YOBr (P4/nmm) was studied in GGA-PBEsol, where its volume of the unit cell (Z = 2) equals 121.4 Å³ and its volume per atom equals 20.23 Å³.

Within PET-OMat-S (machine-learned potential), BaLi₂GeS₄ (P4̄2₁m) is found to have a volume of the conventional unit cell (Z = 2) of 396.5 Å³.